Calculated properties

ordered Sn$_{0.5}$Ge$_{0.5}$Se in R$\bar{3}$m | rVV10 | unit-cell volume (hexagonal axes): 314.2 Å³ | number of atoms in the cell: 12
ScTa$_2$WC$_4$ in P4/mmm | r2SCAN | unit-cell volume (Z = 1): 88.32 Å³
SiICl$_2$ in P$\bar{1}$ | rev-vdW-DF2 | unit-cell volume (8 atoms): 264.6 Å³
hcp Mg in P63/mmc | SCAN | unit-cell volume (2 atoms): 45.00 Å³ | volume per atom: 22.50 Å³
LiAlTe3 in Cc | r2SCAN+rVV10 | unit-cell volume (Z = 4): 651.0 Å³
ordered WS$_{0.75}$Te$_{1.25}$ in Pm | rev-vdW-DF2 | unit-cell volume: 287.3 Å³ | number of atoms in the cell: 12
bcc In | PBEsol | unit-cell volume: 50.64 Å³ | number of atoms in the cell: 2 | volume per atom: 25.32 Å³
Gd$_2$Ir$_5$SnB$_2$ in P4/mbm | r2SCAN | unit-cell volume: 304.4 Å³ | number of atoms in the cell: 20 | volume per atom: 15.22 Å³
Sr$_2$GaTaO$_6$ in I4/m | r2SCAN | unit-cell volume (Z = 2): 245.2 Å³ | volume per atom: 12.26 Å³
brookite TiO2 in Pbca | PBE | unit-cell volume (24 atoms): 263.8 Å³
Hf2Ge2TeSe in P4/nmm | r2SCAN | unit-cell volume: 257.2 Å³ | number of atoms in the cell: 12 | volume per atom: 21.43 Å³
La2GaGe2 in C2/m | r2SCAN+rVV10 | unit-cell volume: 499.2 Å³ | number of formula units Z: 4 | volume per atom: 24.96 Å³
Ca$_2$TcO$_4$ in I4/mmm | MACE-MPA-0 (machine-learned potential) | unit-cell volume (14 atoms): 180.5 Å³
gamma-Ni$_{31}$Si$_{12}$ | MS2 | unit-cell volume: 455.4 Å³ | number of formula units Z: 1
CsHfSe$_2$F in P2$_1$/m | r2SCAN+rVV10 | unit-cell volume: 278.6 Å³ | number of formula units Z: 2 | volume per atom: 27.86 Å³
Au$_4$Li$_3$ in Immm | SevenNet-l3i5 (machine-learned potential) | unit-cell volume (14 atoms): 227.2 Å³
ordered Mg$_{0.5}$Hg$_{0.5}$SnTe$_2$ in P2/m | r2SCAN | unit-cell volume (8 atoms): 239.0 Å³
WB4 in Immm | HSE06 | unit-cell volume (Z = 2): 84.61 Å³
NaAgSc2TeSe3 in Pmmm | LDA | unit-cell volume: 170.6 Å³ | number of atoms in the cell: 8
PdAuCuIn in Pmmm | r2SCAN | unit-cell volume (Z = 1): 64.06 Å³ | volume per atom: 16.02 Å³
LaFeBr in P$\bar{3}$m1 | r2SCAN+rVV10 | unit-cell volume: 163.4 Å³ | number of formula units Z: 2
ordered RuTe$_{1.5}$Se$_{0.5}$ in P2$_1$ | HSE06 | unit-cell volume: 248.9 Å³ | number of atoms in the cell: 12
HBr phase III | vdW-DF-cx | unit-cell volume: 172.9 Å³ | number of formula units Z: 4 | volume per atom: 21.61 Å³
CaGa$_2$Te$_4$ in I422 | r2SCAN+rVV10 | unit-cell volume (Z = 2): 432.6 Å³